When ordered Sr0.75Ca0.25Mg in P4/mmm is calculated with DFT-r2SCAN, the hull distance is 38 meV per atom, the cohesive energy is 1.84 eV/atom, the DOS(EF) is 0.86 per eV per atom, the band value of the electronic specific heat coefficient is 4.08 mJ/(mol K²) and the volumetric mass density is 2.34 g/cc.
When ScMg4 in R-3m is calculated with DFT-r2SCAN, the hull distance is 58 meV per atom, the cohesive energy is 2.14 eV/atom, the DOS(EF) is 0.66 per eV per atom, the band value of the electronic specific heat coefficient is 7.75 mJ/(mol K²) and the volumetric mass density is 2.03 g/cc.
When ScTa4C5 in R-3m is calculated with DFT-r2SCAN, the hull distance is 34 meV per atom, the cohesive energy is 8.15 eV/atom, the DOS(EF) is 0.26 per eV per atom, the band value of the electronic specific heat coefficient is 6.2 mJ/(mol K²), the volumetric mass density is 12.14 g/cc and the formation energy E_f calculated with spin–orbit coupling (SOC) is -0.753 eV/atom.
We ran DFT-r2SCAN on Rh5Cu2GaB2 in P4/mbm and found that its hull distance is 48 meV per atom, its cohesive energy is 5.34 eV/atom, its DOS(EF) is 0.50 per eV per atom, its band value of the electronic specific heat coefficient is 11.7 mJ/(mol K²) and its volumetric mass density is 10.04 g/cc.
We ran DFT-r2SCAN on Y3Pt2AgIn3 in P-62m and found that its hull distance is 0.0 meV per atom, its cohesive energy is 4.69 eV/atom, its DOS(EF) is 0.44 per eV per atom, its band value of the electronic specific heat coefficient is 9.36 mJ/(mol K²), its volumetric mass density is 9.30 g/cc and its formation energy E_f calculated with spin–orbit coupling (SOC) is -0.931 eV/atom.
We ran DFT-r2SCAN on Cu2Ru3O8 in C2/m and found that its hull distance is 109 meV per atom, its cohesive energy is 4.75 eV/atom, its DOS(EF) is 0.10 per eV per atom, its band value of the electronic specific heat coefficient is 3.1 mJ/(mol K²) and its volumetric mass density is 6.59 g/cc.
We ran DFT-r2SCAN on ScTi3Ru4 in Pmmm and found that its hull distance is 8 meV per atom, its cohesive energy is 6.19 eV/atom, its DOS(EF) is 0.26 per eV per atom, its band value of the electronic specific heat coefficient is 4.88 mJ/(mol K²) and its volumetric mass density is 8.28 g/cc.
When LaYB12 in P4/mmm is calculated with DFT-r2SCAN, the hull distance is 8 meV per atom, the cohesive energy is 6.43 eV/atom, the DOS(EF) is 0.11 per eV per atom, the band value of the electronic specific heat coefficient is 3.6 mJ/(mol K²) and the volumetric mass density is 4.24 g/cc.
We ran DFT-r2SCAN on NpOS in P4/nmm and found that its hull distance is 0.0 meV per atom, its cohesive energy is 6.23 eV/atom, its DOS(EF) is 0.05 per eV per atom, its band value of the electronic specific heat coefficient is 0.33 mJ/(mol K²), its volumetric mass density is 9.65 g/cc and its formation energy E_f calculated with spin–orbit coupling (SOC) is -2.838 eV/atom. When NpOS (P4/nmm) is measured, the density is 9.71 g/cm³ (tetragonal).
When Hf6InN in R-3 is calculated with DFT-r2SCAN, the hull distance is 67 meV per atom, the cohesive energy is 6.22 eV/atom, the DOS(EF) is 0.74 per eV per atom, the band value of the electronic specific heat coefficient is 14.00 mJ/(mol K²), the volumetric mass density is 12.68 g/cc and the formation energy E_f calculated with spin–orbit coupling (SOC) is -0.553 eV/atom.
When Y2ScGa6 in P6/mmm is calculated with DFT-r2SCAN, the hull distance is 28 meV per atom, the cohesive energy is 3.95 eV/atom, the DOS(EF) is 0.38 per eV per atom, the band value of the electronic specific heat coefficient is 8.01 mJ/(mol K²) and the volumetric mass density is 5.89 g/cc.
We ran DFT-r2SCAN on HfCr6Ge6 in Amm2 and found that its hull distance is 14 meV per atom, its cohesive energy is 4.01 eV/atom, its DOS(EF) is 0.49 per eV per atom, its band value of the electronic specific heat coefficient is 14.9 mJ/(mol K²), its volumetric mass density is 7.92 g/cc and its formation energy E_f calculated with spin–orbit coupling (SOC) is -0.115 eV/atom.
We ran DFT-r2SCAN on Ca3Au4In4 in Immm and found that its hull distance is 14 meV per atom, its cohesive energy is 3.36 eV/atom, its DOS(EF) is 0.43 per eV per atom, its band value of the electronic specific heat coefficient is 11.1 mJ/(mol K²), its volumetric mass density is 8.67 g/cc and its formation energy E_f calculated with spin–orbit coupling (SOC) is -0.694 eV/atom.
We ran DFT-r2SCAN on SrPd2Pt3 in P6/mmm and found that its hull distance is 0.0 meV per atom, its cohesive energy is 5.07 eV/atom, its DOS(EF) is 0.59 per eV per atom, its band value of the electronic specific heat coefficient is 8.34 mJ/(mol K²), its volumetric mass density is 13.24 g/cc and its formation energy E_f calculated with spin–orbit coupling (SOC) is -0.552 eV/atom.
When Mg6Ga8Al in R-3 is calculated with DFT-r2SCAN, the hull distance is 137 meV per atom, the cohesive energy is 2.45 eV/atom, the DOS(EF) is 0.39 per eV per atom, the band value of the electronic specific heat coefficient is 13.8 mJ/(mol K²) and the volumetric mass density is 4.11 g/cc.
We ran DFT-r2SCAN on CaRuAsF in P4/nmm and found that its hull distance is 0.0 meV per atom, its cohesive energy is 5.10 eV/atom, its DOS(EF) is 0.22 per eV per atom, its band value of the electronic specific heat coefficient is 2.12 mJ/(mol K²) and its volumetric mass density is 5.88 g/cc.
When LaMgSn in Pnma is calculated with DFT-r2SCAN, the hull distance is 7 meV per atom, the cohesive energy is 3.67 eV/atom, the DOS(EF) is 0.44 per eV per atom, the band value of the electronic specific heat coefficient is 3.12 mJ/(mol K²), the volumetric mass density is 5.50 g/cc and the formation energy E_f calculated with spin–orbit coupling (SOC) is -0.702 eV/atom.
When CaCu2Au4 in I4/mmm is calculated with DFT-r2SCAN, the hull distance is 33 meV per atom, the cohesive energy is 3.71 eV/atom, the DOS(EF) is 0.35 per eV per atom, the band value of the electronic specific heat coefficient is 5.88 mJ/(mol K²), the volumetric mass density is 12.86 g/cc and the formation energy E_f calculated with spin–orbit coupling (SOC) is -0.351 eV/atom.
When Hf2Al3 in P4/m is calculated with DFT-r2SCAN, the hull distance is 57 meV per atom, the cohesive energy is 5.14 eV/atom, the DOS(EF) is 0.47 per eV per atom, the band value of the electronic specific heat coefficient is 5.55 mJ/(mol K²), the volumetric mass density is 8.08 g/cc and the formation energy E_f calculated with spin–orbit coupling (SOC) is -0.443 eV/atom. Experimentally, Hf2Al3 (Fdd2) has a density of 8.036 g/cm³ (X-ray).
We ran DFT-r2SCAN on BaMgPt2Zn in I-4m2 and found that its hull distance is 33 meV per atom, its cohesive energy is 4.09 eV/atom, its DOS(EF) is 0.33 per eV per atom, its band value of the electronic specific heat coefficient is 3.85 mJ/(mol K²), its volumetric mass density is 9.47 g/cc and its formation energy E_f calculated with spin–orbit coupling (SOC) is -0.733 eV/atom.
When Sc8AsP3Se4 in R-3m is calculated with DFT-r2SCAN, the hull distance is 12 meV per atom, the cohesive energy is 5.29 eV/atom, the DOS(EF) is 0.41 per eV per atom, the band value of the electronic specific heat coefficient is 15.4 mJ/(mol K²) and the volumetric mass density is 4.41 g/cc.
When Au2GaSn8 in C2/m is calculated with DFT-r2SCAN, the hull distance is 126 meV per atom, the cohesive energy is 3.20 eV/atom, the DOS(EF) is 0.40 per eV per atom, the band value of the electronic specific heat coefficient is 10.2 mJ/(mol K²), the volumetric mass density is 8.16 g/cc and the formation energy E_f calculated with spin–orbit coupling (SOC) is 0.052 eV/atom.
We ran DFT-r2SCAN on HfFeCoSi2 in I-4m2 and found that its hull distance is 35 meV per atom, its cohesive energy is 5.60 eV/atom, its DOS(EF) is 0.47 per eV per atom, its band value of the electronic specific heat coefficient is 5.55 mJ/(mol K²), its volumetric mass density is 8.79 g/cc and its formation energy E_f calculated with spin–orbit coupling (SOC) is -0.576 eV/atom.
We ran DFT-r2SCAN on Os2B3 in P63/mmc and found that its hull distance is 0.0 meV per atom, its cohesive energy is 7.24 eV/atom, its DOS(EF) is 0.16 per eV per atom, its band value of the electronic specific heat coefficient is 1.90 mJ/(mol K²), its volumetric mass density is 14.35 g/cc and its formation energy E_f calculated with spin–orbit coupling (SOC) is -0.252 eV/atom. In experiments on it, the density is 14.48 g/cm³ (hexagonal, theoretical density from lattice).
When V5Mo4Co in P4/mmm is calculated with DFT-r2SCAN, the hull distance is 36 meV per atom, the cohesive energy is 5.17 eV/atom, the DOS(EF) is 0.77 per eV per atom, the band value of the electronic specific heat coefficient is 18.1 mJ/(mol K²) and the volumetric mass density is 8.35 g/cc.
When MnPd5As in P4/mmm is calculated with DFT-r2SCAN, the hull distance is 0.0 meV per atom, the cohesive energy is 4.25 eV/atom, the DOS(EF) is 0.24 per eV per atom, the band value of the electronic specific heat coefficient is 4.06 mJ/(mol K²) and the volumetric mass density is 10.09 g/cc.
We ran DFT-r2SCAN on PdSbSe in P213 and found that its hull distance is 0.0 meV per atom, its cohesive energy is 3.50 eV/atom, its DOS(EF) is 0.42 per eV per atom, its band value of the electronic specific heat coefficient is 2.97 mJ/(mol K²), its volumetric mass density is 7.82 g/cc and its formation energy E_f calculated with spin–orbit coupling (SOC) is -0.437 eV/atom. In the lab, it shows a density of 8.09 g/cm³ (milotaite, calculated from X-ray cell).
When PrCoGa in Pnma is calculated with DFT-r2SCAN, the hull distance is 90 meV per atom, the DOS(EF) is 0.55 per eV per atom, the band value of the electronic specific heat coefficient is 3.87 mJ/(mol K²), the volumetric mass density is 7.52 g/cc and the net magnetisation without the 4f contribution is 0.00 μB per formula unit.
We ran DFT-r2SCAN on Ni3Pt in Pnma and found that its hull distance is 32 meV per atom, its cohesive energy is 4.97 eV/atom, its DOS(EF) is 0.73 per eV per atom, its band value of the electronic specific heat coefficient is 6.88 mJ/(mol K²), its volumetric mass density is 12.81 g/cc and its formation energy E_f calculated with spin–orbit coupling (SOC) is -0.056 eV/atom.
When La2EuB2N4 in Immm is calculated with DFT-r2SCAN, the hull distance is 19 meV per atom, the cohesive energy is 6.04 eV/atom, the DOS(EF) is 0.66 per eV per atom, the band value of the electronic specific heat coefficient is 13.86 mJ/(mol K²) and the volumetric mass density is 6.65 g/cc.
When Ti3Co2Si4 in C2/m is calculated with DFT-r2SCAN, the hull distance is 81 meV per atom, the cohesive energy is 5.34 eV/atom, the DOS(EF) is 0.40 per eV per atom, the band value of the electronic specific heat coefficient is 8.46 mJ/(mol K²) and the volumetric mass density is 5.10 g/cc.
We ran DFT-r2SCAN on WMo14Cr in P4/mmm and found that its hull distance is 39 meV per atom, its cohesive energy is 5.60 eV/atom, its DOS(EF) is 0.50 per eV per atom, its band value of the electronic specific heat coefficient is 19.0 mJ/(mol K²), its volumetric mass density is 10.61 g/cc and its formation energy E_f calculated with spin–orbit coupling (SOC) is 0.039 eV/atom.